- YFeInGaN4 (Pmn21): DFT (r2SCAN) total spin moment per formula unit 0.00 μB
- potassium metavanadate (Amm2): DFT (r2SCAN) total spin moment per formula unit 0.00 μB
- rubidium tetrachloromanganate(II) (I4/mmm): r2SCAN+rVV10 total spin moment per formula unit 0.00 μB
- AgBi$_{2}$SbO$_{6}$ (R3): r2SCAN+rVV10 total spin moment per formula unit 0.00 μB